With HSE, we obtain for trigonal AsBaO₆Pd (space group P312) a conventional cell volume (9 atoms) of 128.0 Å³.

Calculations on Sr4In2Au6SnGe7 (space group I-42m) with GGA-PBEsol yield a conventional cell volume of 881.4 Å³, a number of formula units Z of 2 and a volume per atom of 22.03 Å³.

With MACE-MPA-0 (machine-learned potential), we obtain for orthorhombic C₂Ge₂Si₃Sn (space group Fmm2) (remark: doubtful: it relaxed to a cell whose proportions differ from the given one's by over 8%) a conventional cell volume of 532.9 Å³ and a number of formula units Z of 4.

Calculations on La2YP2 (space group P4/mbm) with GGA-PBEsol yield a conventional cell volume of 244.7 Å³ and a number of atoms in the cell of 10.

Calculations on orthorhombic Al₅CaPd₃ (space group Cmcm) with r²SCAN yield a conventional cell volume (Z = 4) of 659.5 Å³.

With SevenNet-0 (machine-learned potential), we obtain for rhombohedral F₄InNa (space group R3̄m) a conventional cell volume (hexagonal axes, Z = 3) of 240.9 Å³ and a volume per atom of 13.39 Å³.

Calculations on D023 Ag₃Mg with r²SCAN yield a conventional cell volume (Z = 4) of 278.7 Å³.

Calculations on monoclinic BiK₂LaSe₄ (space group P2/m) with WC yield a conventional cell volume of 244.4 Å³ and a number of atoms in the cell of 8.